Simulation summary

r²SCAN run on GaAl4N5 (R3m) finished: Debye velocity vD = 6.25 km s⁻¹, maximum speed of sound in any direction = 10.88 km s⁻¹, min. single-crystal sound speed (all directions) = 4.29 km s⁻¹, characteristic acoustic impedance of the polycrystalline material = 38.3 MRayl, minimum lattice thermal conductivity at room temperature (Cahill model) = 1.60 W/(m·K)